First-principles data

Crystal & Space group & System & Theory & Result \\
\hline
Nb3Zn3C & Fd-3m & - & DFT (r2SCAN) & energy of formation -0.41 eV per atom \\
Au$_4$CuGa$_2$ & R-3m & - & DFT (r2SCAN) & states at Fermi level with spin-orbit coupling 0.31 per eV per atom \\
C$_6$H$_6$N$_2$O$_5$ & P-1 & - & r2SCAN+rVV10 & electron density of states mass 5.5 m_e; effective density of conduction states at 300 K 3.2e+20 per cm³; distance to the next conduction band 0.07 eV; hole mass 50 m_e; hole density of states mass 23 m_e; effective density of valence states at 300 K 2.7e+21 per cm³ \\
ZrN(100) covered by Sr$_3$SnO(100) & - & - & r2SCAN+rVV10 & work of separation 1.14 J/m²; shortest distance across 2.75 Å; contact potential 1.33 eV \\
C$_2$InMgTi$_4$ & P-6m2 & - & DFT (r2SCAN) & density 4.82 g/cm³ \\
Al$_3$Ge$_2$Os$_2$W & P4/mmm & - & DFT (r2SCAN) & density 11.60 g/cm³; energy above competing phases 69 meV/atom; cohesive energy 5.64 eV/atom; states at Fermi level 0.21 per eV per atom \\
Sc3Mg2Co & Cmmm & - & r2SCAN + spin-orbit coupling & orbital moments (spins along c, Co) 0.020 μB \\
CsGeH$_3$ & P2$_1$/m & (100) face & r2SCAN+rVV10 & surface energy 0.21 J/m² \\